{"compound": "Al3Co2", "space_group": "I4/mmm", "method": "r²SCAN", "ρ [g/cm³]": 5.42, "ΔE vs. competing phases [meV/atom]": 19, "cohesive energy [eV per atom]": 4.50, "density of states at the Fermi level [per eV per atom]": 0.24}
{"compound": "ordered InAs0.5P0.5", "space_group": "I-42d", "system": "carbon-for-phosphorus substitution, at the allowed chemical potentials that minimize its formation energy", "method": "r2SCAN+rVV10 with HSE06 band edges", "formation energy for EF in the middle of the band gap [eV]": 2.47}
{"compound": "SiSn", "space_group": "I-4", "system": "+0.8% biaxial strain in the (001) plane", "method": "r²SCAN", "V/N [Å³/atom]": 27}
{"compound": "rock-salt CrN", "method": "r²SCAN", "average linear TEC at T = 1000 K [ppm/°C]": 7.9, "average linear TEC at T = 1300 K [ppm/°C]": 8.0}
{"compound": "a-Se0.53Ge0.38In0.09", "method": "r2SCAN+rVV10", "remark": "a learned potential made the glass; this method failed its lab check; its conductivities tend to be low", "AF thermal conductivity at 100 K [W/(m·K)]": 0.181, "AF thermal conductivity at 150 K [W/(m·K)]": 0.195, "AF thermal conductivity at 200 K [W/(m·K)]": 0.201, "AF thermal conductivity at 250 K [W/(m·K)]": 0.204, "AF thermal conductivity at 400 K [W/(m·K)]": 0.207, "AF thermal conductivity at 500 K [W/(m·K)]": 0.208}
{"compound": "Cu2Li2O9S2", "space_group": "P4_2/m", "method": "r2SCAN+U", "formation energy per atom [eV per atom]": -1.6}
{"compound": "CuNi3O4", "space_group": "Cmmm", "method": "r2SCAN+U+rVV10", "computed bandgap energy [eV]": 0.5}
{"compound": "ScRhZn11", "space_group": "C2/m", "method": "r²SCAN", "number of 3d electrons per scandium atom in filled states": 2.2, "centre of gravity of the occupied Sc 3d states with respect to the Fermi energy [eV]": -1.61, "number of 4d electrons per rhodium atom in filled states": 8.8, "centre of gravity of the occupied Rh 4d states with respect to the Fermi energy [eV]": -2.62, "number of 3d electrons per zinc atom in filled states": 10, "centre of gravity of the occupied Zn 3d states with respect to the Fermi energy [eV]": -7.68}